Formula; Space group; Method; Remark; Bulk modulus divided by modulus of rigidity; Longitudinal wave speed c_L [km s⁻¹]; Transverse speed of sound [km s⁻¹]; Average acoustic velocity [km s⁻¹]; θ_Debye [K]; Minimal lattice thermal conductivity (k_min) [W/(m K)]
TiCuGaSi; P4/nmm, #129; r²SCAN; metallic, and in good metals electrons carry most of the heat; 1.55; 6.24; 3.68; 4.08; 502; 1.3
Ta5WMn4; P4/mmm; r²SCAN; metallic, and in good metals electrons carry most of the heat; 2.33; 5.19; 2.71; 3.03; 368; 0.98
Hf3RhO; Cmcm; r²SCAN; metallic, and in good metals electrons carry most of the heat; 2.12; 4.69; 2.53; 2.82; 332; 0.85
Rb2CoF4; I4/mmm, #139; r2SCAN+U; -; 2.32; 4.14; 2.17; 2.42; 282; 0.72
TaVC; P3m1, #156; r²SCAN; metallic, and in good metals electrons carry most of the heat; 1.99; 6.18; 3.39; 3.78; 487; 1.4
CrNb2O6; C2/c, #15; r2SCAN+U; -; 3.54; 5.79; 2.62; 2.96; 373; 1.1
La2Mg4IrPt; Amm2, #38; r²SCAN; metallic, and in good metals electrons carry most of the heat; 2.28; 3.87; 2.03; 2.27; 237; 0.54
MgCdSi2P4; I-4; r²SCAN; -; 2.02; 6.57; 3.59; 4.00; 431; 1.0
Sc4RhAg2In; R-3m, #166; r²SCAN; metallic, and in good metals electrons carry most of the heat; 2.74; 4.67; 2.31; 2.59; 286; 0.71
ZnCN3H6I3; P1; r2SCAN+rVV10; -; 2.64; 2.38; 1.20; 1.34; 153; 0.39
Bi8S9; R-3m, #166; r2SCAN+rVV10; metallic, and in good metals electrons carry most of the heat; 1.89; 2.90; 1.61; 1.80; 178; 0.38
YSc5Al3; P63/mcm; r²SCAN; metallic, and in good metals electrons carry most of the heat; 1.40; 6.41; 3.88; 4.29; 454; 1.0